First-principles data

## orthorhombic Pt2Pd3Fe3 (#47)
r²SCAN results
elastic constant (C44): 99.8 GPa
elastic constant (C55): 104 GPa
elastic constant (C66): 114 GPa

## RhInSb (F-43m)
r²SCAN results
elastic constant (C11): 160 GPa
elastic constant (C12): 89.5 GPa
elastic constant (C44): 28.0 GPa